DFT results

Crystal; Space group; Functional; Result
CuGaTeS; Cc, monoclinic; PET-MAD-S 1.6 (machine-learned potential); "unit cell volume 362.5 Å³; number of formula units Z 4"
Zr4Cu2N; Fd-3m; r2SCAN; cell volume V (112 atoms) 1856 Å³
NaLi2AcP2; P-3m1; HSE06; unit cell volume (Z = 1) 120.6 Å³
Ga2PSb; P3m1; PBEsol; "conventional cell volume 96.68 Å³; number of formula units Z 1"